tetragonal CuCdGaS3 (I-42d) / r2SCAN meta-GGA / E_f -0.7 eV/atom
BaAg2SiTe2Se2 (C2) / r2SCAN and r2SCAN+rVV10 / ε_s 17
orthorhombic TaV2Sb (Ama2) / r2SCAN meta-GGA / per-atom electron population of the occupied Sb(5p) states 3.6 / centre of gravity of the occupied Sb 5p states with respect to the Fermi energy -4.56 eV
orthorhombic Na2TbMoO4(PO4) (Ibca) / r2SCAN meta-GGA / b-axis hole mass m_h,b 11 m0 / a-axis hole effective mass 13 m0 / hole effective mass along [001] 14 m0
orthorhombic W2Si (Fddd) / r2SCAN meta-GGA / electric field gradient (EFG) V_zz at silicon nuclei 3.28 ×10²¹ V/m² / electric field gradient asymmetry η at the silicon nucleus 0.01
rhombohedral Tl2PbMo2O8 (R-3m) / HSE06 hybrid DFT / computed energy gap 4.3 eV
monoclinic Ba2SiO2S2 (P21/m), at 600 K / r2SCAN meta-GGA / frequency at 50% cumulative lattice thermal conductivity 40 cm-1 / frequency at 90% cumulative lattice thermal conductivity 146 cm-1
TiMnCo2Rh2Al2 (P-4m2) / r2SCAN with spin–orbit coupling / local orbital moment on Ti for spin quantisation along the c axis -0.006 μB / local orbital moment on Rh for spin quantisation along the c axis -0.004 μB / orbital contribution to the Ti magnetic moment with spins oriented along the a axis -0.008 μB